DFT results

formula & symmetry & method & remark & energy of formation [eV per atom] \\
\hline
sphalerite-type CuF & - & LDA & - & -0.8 \\
FMoO$_{4}$Tb & P2$_{1}$/c & r2SCAN & - & -3.1 \\
Cr$_{2}$N$_{2}$Sc & R$\bar{3}$m & r2SCAN & - & -1.1 \\
CoLa$_{6}$Pt$_{2}$ & P2$_{1}$/c & r2SCAN & - & -0.6 \\
Hg3(SO4)S2 & Cmc21 & r2SCAN+rVV10 & - & -0.9 \\
C$_{2}$ZnZr$_{4}$ & Cmcm & r2SCAN & - & -0.7 \\
S$_{4}$Se$_{2}$Sn$_{2}$Zr & C2/m & LDA & doubtful: it includes the strain energy of another functional's geometry & -0.8 \\
CeNa$_{4}$Np$_{3}$Te$_{8}$ & R$\bar{3}$m & r2SCAN+rVV10 & - & -1.4 \\
CuNi$_{2}$Pt & Cmmm & r2SCAN & - & -0.1 \\
FeHf$_{2}$Ni$_{9}$ & P4/mmm & r2SCAN & - & -0.3 \\
BeCdTe$_{4}$Zn$_{2}$ & R3m & r2SCAN & - & -0.5 \\
AlCaInO$_{4}$ & P2$_{1}$/m & optB86b-vdW & - & -2.7 \\